First-principles data

Compound, Symmetry, Method, Result
HfTi2Mg, P4/mmm, r²SCAN, unit-cell volume 76.70 Å³; number of atoms in the cell 4
PtS2, P-3m1, DFT-LDA, volume of the conventional unit cell (3 atoms) 50.15 Å³
Ga2ZnGeP4, I-4, r2SCAN+rVV10, conventional cell volume 318.1 Å³; number of atoms in the cell 16
IrNa2As, Cmcm, r²SCAN, volume of the conventional unit cell (16 atoms) 334.1 Å³
RhCo2, C2/m, r²SCAN, conventional cell volume (Z = 4) 144.7 Å³; volume per atom 12.06 Å³
OsLaNaH6, F-43m, r²SCAN, volume of the unit cell (36 atoms) 393.5 Å³
GaRbP, C2/m, HSE, conventional cell volume (12 atoms) 309.9 Å³
Ni2CrMn5Mo4, C2/m, SOGGA, volume of the conventional unit cell 286.2 Å³; number of atoms in the cell 24
antiperovskite AlTi3N, -, r²SCAN, unit cell volume 69.51 Å³; number of formula units Z 1
Mo2Bi2O7, Fd-3m, GGA-PBEsol, unit-cell volume (88 atoms) 1139 Å³
ilmenite-type SnTiO3, R-3, HISS, "unit cell volume (hexagonal axes, 30 atoms) 491.0 Å³; volume per atom 16.37 Å³"
W2Ca2Si2C, I4/mmm, r²SCAN, unit cell volume 261.1 Å³; number of formula units Z 2
TaRb2CsTe4, Pnma, r2SCAN+rVV10, volume of the unit cell (32 atoms) 1370 Å³
NbPtNBr4, P4, r2SCAN+rVV10, unit cell volume 188.6 Å³; number of formula units Z 1; volume per atom 26.94 Å³
Cu5Ni3, Cm, MACE-MPA-0 (machine-learned potential), cell volume 184.8 Å³; number of atoms in the cell 16; volume per atom 11.55 Å³
Mn6Ta5Hf, Cmmm, r²SCAN, unit cell volume 343.2 Å³; number of atoms in the cell 24